Simulation summary

Q: What does HSE06 give for the (100) surface of SnF4 (space group I41/amd) (ending in F over SnF2, from the bulk band edges)?
A: The E_vac − E_CBM is 7.11 eV.

Task: estimate the r²SCAN result for Ca2Rh4Sb3As (space group P-4m2).
Answer: density of states at the Fermi level with spin-orbit coupling 0.55 per eV per atom